DFT-HSE06 predicts that the point defect W_{Hf} in ordered Hf0.5Zr0.5O2 [Pc, no. 7] (ordered alloy) (remark: some electrons of W_Hf(-6) may be the host's own; W_Hf(-6) may not be converged; the host may rearrange around W_Hf(-6); shallow levels aren't counted) has a lowest stable charge state of -6 e.

DFT-r2SCAN gives IrSiS [P21/c, no. 14] (temperature: 600 K) a frequency below which phonons contribute 50% of κL in 100 nm grains of 85 cm^-1 and a frequency below which phonons contribute 90% of κL in 100 nm grains of 137 cm^-1.

r2SCAN+rVV10 with HSE06 band edges gives the point defect Pt_{i} in zinc-blende indium monophosphide (remark: further charges may be stable) a (+2/+1) defect level above the top of the valence band of 0.11 eV, a (+2/+1) defect level below the bottom of the conduction band of 1.31 eV, a (+1/0) defect level above the top of the valence band of 0.46 eV and a (+1/0) defect level below the bottom of the conduction band of 0.96 eV.

DFT-r2SCAN predicts that AgAsTeO6 [P312, no. 149] has a magnetic moment of 0.00 μB/atom.

HSE06 + spin-orbit coupling predicts that negative charge carriers (e⁻) in LiBeN [P21/c, no. 14] has a Seebeck coefficient at 600 K and a carrier concentration of 1e+18 cm⁻³ of -516 μV/K, a Seebeck coefficient at 600 K and a carrier concentration of 1e+19 cm⁻³ of -320 μV/K and a Seebeck coefficient at 600 K and a carrier concentration of 1e+20 cm⁻³ of -141 μV/K.

DFT-r2SCAN gives CaO [P63/mmc] (temperature: 300, grain: 20) a κL along the highest-κ direction at 300 K (r2SCAN, BTE) of 64.49 W/m·K, a κL (avg., isotopically pure, 300 K, r2SCAN-BTE) of 44.22 W/m·K, a four-phonon contribution to the total scattering rate of heat-carrying phonons at 300 K (BTE, r2SCAN) of 5.5 %, a thermal-conductivity-weighted median phonon mean free path at 300 K from r2SCAN BTE calculations of 76.8 nm, a r2SCAN-BTE κl ∥ a at 300 K of 32.25 W/m·K and a r2SCAN lattice thermal conductivity κL in the b direction at 300 K from the phonon Boltzmann equation of 32.25 W/m·K. Experimentally, CaO (Fm-3m) has a thermal conductivity of 14 W/(m K) (ceramic, pore-free).

r2SCAN+D3(BJ) gives a sheet of BiSeI [P21/m] (1 layer) an energy of cleavage of 0.21 J m⁻².

DFT-r2SCAN predicts that indium arsenide (100) covered by NiZn has an interfacial energy of 0.98 J m⁻².

DFT-r2SCAN gives Ba2Rh3Ir2B4 [Fmmm, no. 69] a ρλ product along the least favorable axis of 24.0 ×10⁻¹⁶ Ω m².

DFT-r2SCAN gives the (010) surface plane of YNiGe2 [Cmcm, no. 63] (top layer Ge, then Y) a surface energy γ of 1.50 J m⁻².

DFT-r2SCAN predicts that La2Be2SiO7 [P21, no. 4] has a κL along the highest-κ direction at 300 K (r2SCAN, BTE) of 4.23 W/m·K.

DFT-r2SCAN gives a-Mg0.55Si0.37Ta0.08O1.32N0.11 (remark: a learned potential made the glass) an energy of formation of -2.767 eV/atom.

r2SCAN+rVV10 and r2SCAN predicts that NaBr·2H2O [P21/c, no. 14] has a ν of the strongest IR band of 3505 cm^-1, an absolute infrared intensity of the most intense band of 774 km/mol, a sum of infrared (IR) band intensities of 4821 km/mol and a highest longitudinal-optic (LO) polar mode frequency of 3687 cm^-1.

GW (G0W0 from HSE06) predicts that Rb2MgIBr3 [Immm, no. 71] (under an applied pressure of 6 GPa) has a theoretical energy band gap of 6.26 eV.

DFT-r2SCAN predicts that Cs2Ga3 [I4/mmm, no. 139] has a ΔHf of -0.22 eV/atom.

DFT-r2SCAN gives Tb4CoCd [F-43m, no. 216] a Vzz at the Co nucleus of 5.75 ×10²¹ V/m², a η of the EFG at Co of 0.00, a magnitude of e²qQ/h at the Co site of 58.4 MHz, a maximum cobalt nuclear quadrupole resonance (NQR) frequency of 12.5 MHz, a Vzz at the Cd nucleus of 0.69 ×10²¹ V/m² and a η of the EFG at Cd of 0.00.